GaInS2Se (Cmc2_1) was studied in rev-vdW-DF2, where its formation energy equals -0.67 eV per atom.
AlGa2Pd4Ca (R-3m) was studied in r2SCAN+D3(BJ) (remark: doubtful: it includes the strain energy of another functional's geometry), where its formation energy equals -0.75 eV per atom.
SrMg2Cu (Cmcm) was studied in PET-MAD-S 1.6 (machine-learned potential), where its formation energy equals -0.10 eV per atom.
Within r2SCAN+rVV10, rubidium thiocyanate (Pnma) is found to have a formation energy of -0.50 eV per atom. In experiments on RbSCN (Pbcm), the formation enthalpy is -226 kJ/mol (298 K).
Within HSE06, NiMg2O3 (P4/mmm) is found to have a formation energy of -2.37 eV per atom.
Within r2SCAN+SOC, Pb4CdS3Se2 (I4mm) (remark: doubtful: it includes the strain energy of another functional's geometry) is found to have a formation energy of -0.57 eV per atom.
Within r2SCAN+rVV10, GaCu2BiSe4 (I-42m) is found to have a formation energy of -0.36 eV per atom.
PbSiC3 (R3m) was studied in rev-vdW-DF2, where its formation energy equals 1.13 eV per atom.
perovskite rubidium manganese fluoride was studied in r2SCAN+rVV10, where its formation energy equals -3.04 eV per atom.
Au3PtSr6 (P2_1/c) was studied in r2SCAN, where its formation energy equals -0.69 eV per atom.
BaCu2Se2 (Pnma) was studied in HSE06+D3, where its formation energy equals -1.15 eV per atom.
Within r2SCAN+rVV10, Sr2OSe (P4/nmm) is found to have a formation energy of -2.64 eV per atom.